amorphous Sn73Al15Ga12 oxide by r2SCAN with HSE06's shift (remark: a learned potential made the glass) → refractive index at 633 nm 2.026
amorphous In16.5Sn15Zn6.9O61.6 by r2SCAN with HSE06's shift (remark: a learned potential made the glass) → refractive index at 633 nm 2.115
amorphous Bi39Hf31Te30 oxide by r2SCAN with HSE06's shift (remark: a learned potential made the glass) → refractive index at 633 nm 2.350
amorphous In55Sn24Ga21 oxide by r2SCAN with HSE06's shift (remark: a learned potential made the glass) → refractive index at 633 nm 2.066
amorphous In25.8Zn12.1Ge3.8O58.3 by r2SCAN with HSE06's shift (remark: a learned potential made the glass) → refractive index at 633 nm 2.101
amorphous Zn21.4In9.2Ga7.6W3.8O58 by r2SCAN with HSE06's shift (remark: a learned potential made the glass) → refractive index at 633 nm 2.014
amorphous Sn15.2Ga12.8Si7.4O64.5 by r2SCAN with HSE06's shift (remark: a learned potential made the glass) → refractive index at 633 nm 1.886
amorphous Zn77Ga23 oxide by r2SCAN with HSE06's shift (remark: a learned potential made the glass) → refractive index at 633 nm 1.991
amorphous boron-nitrogen (57 at.% B and 43 at.% N, mass density 2.684 g cm⁻³) by r2SCAN with HSE06's shift (remark: a learned potential made the glass; this method failed a lab check: refractive index) → refractive index at 633 nm 2.523
amorphous SiN:H (36 at.% Si, 32 at.% N and 32 at.% H, mass density 2.284 g cm⁻³) by r2SCAN with HSE06's shift (remark: a learned potential made the glass; this method failed a lab check: refractive index) → refractive index at 633 nm 2.111